Calculated properties

Q: What does MACE-MPA-0 (machine-learned potential) give for Sr2SnZrO6 (space group Fm-3m)?
A: The unit cell volume is 570.3 Å³ and the number of formula units Z is 4.

Task: estimate the r2SCAN+rVV10 result for Cu1 Pd1 S4 (space group P2/m).
Answer: unit cell volume 101.2 Å³ and number of atoms in the cell 6

Q: What does DFT (LDA) give for HfRh3 (space group Pm-3m)?
A: The unit cell volume is 57.68 Å³, the number of atoms in the cell is 4 and the volume per atom is 14.42 Å³.

Q: What does DFT-HSE06 give for O48 Se1 Sn16 Ti7 (space group Cmmm)?
A: The unit cell volume is 1656 Å³ and the number of atoms in the cell is 144.

Task: estimate the DFT-r2SCAN result for cubic BaF2.
Answer: unit cell volume 237.7 Å³ and number of atoms in the cell 12

Task: estimate the optB88-vdW result for Hf3 O8 Ti1 (space group I-42m).
Answer: unit cell volume 265.9 Å³ and number of formula units Z 2

Q: What does DFT-HSE06 give for Cd1 Hg1 Mg2 Se4 (space group I-4)?
A: The unit cell volume is 443.7 Å³, the number of formula units Z is 2 and the volume per atom is 27.73 Å³.

Task: estimate the DFT-PBE result for Ge1 Si7 W3 Zr1 (space group I4mm).
Answer: unit cell volume 349.1 Å³ and number of formula units Z 2

Q: What does MACE-MPA-0 (machine-learned potential) give for Hf1 O6 Sr2 Ti1 (space group Pmm2)?
A: The unit cell volume is 134.0 Å³, the number of formula units Z is 1 and the volume per atom is 13.40 Å³.

Task: estimate the DFT-PBEsol result for Fe2 Mn1 Ni6 Pt3 (space group Pmm2).
Answer: unit cell volume (12 atoms) 144.3 Å³

Q: What does DFT-r2SCAN give for Al1 Ni1 Y1 (space group P-62m)?
A: The unit cell volume is 162.5 Å³, the number of atoms in the cell is 9 and the volume per atom is 18.05 Å³.

Task: estimate the HISS result for B2 Fe3 Pt1 (space group Fmm2).
Answer: unit cell volume (24 atoms) 248.0 Å³

Task: estimate the DFT-r2SCAN result for C1 Nb2 Sn1 (space group P-3m1).
Answer: unit cell volume 136.4 Å³, number of formula units Z 2 and volume per atom 17.05 Å³

Task: estimate the RPBE result for γ'-MoC (space group P63/mmc).
Answer: unit cell volume 85.04 Å³ and number of atoms in the cell 8

Task: estimate the DFT-r2SCAN result for Pt5 Sb1 Se3 (space group Pc).
Answer: unit cell volume 349.9 Å³, number of formula units Z 2 and volume per atom 19.44 Å³

Task: estimate the DFT-PBEsol result for Ca2 O4 Sn1 (space group Pbam).
Answer: unit cell volume (14 atoms) 181.6 Å³ and volume per atom 12.97 Å³

Q: What does DFT-HSE06 give for Al2 Cd1 S4 (space group P-42m)?
A: The unit cell volume is 158.7 Å³ and the number of atoms in the cell is 7.

Q: What does r2SCAN+U give for Li1 Mn1 Na1 O3 (space group C2/m)?
A: The unit cell volume is 226.3 Å³ and the number of atoms in the cell is 24.

Task: estimate the DFT-r2SCAN result for TiPt3CuAg (space group Pm).
Answer: unit cell volume 89.14 Å³ and number of formula units Z 1

Task: estimate the DFT-r2SCAN result for SrCu6Si4 (space group P-6m2).
Answer: unit cell volume (11 atoms) 157.6 Å³

Task: estimate the DFT-PBEsol result for L1₁-ordered PtCu.
Answer: unit cell volume (hexagonal axes, Z = 3) 80.39 Å³

Task: estimate the optB88-vdW result for Hg1 S5 Zn4 (space group I-4).
Answer: unit cell volume 417.1 Å³ and number of formula units Z 2

Task: estimate the r2SCAN+SOC result for I6 Pb1 Tl1 Y1 (space group P312).
Answer: unit cell volume (9 atoms) 419.0 Å³

Task: estimate the r2SCAN+rVV10 result for Cs2 Li2 Si1 Te4 (space group P-1).
Answer: unit cell volume 645.7 Å³ and number of formula units Z 2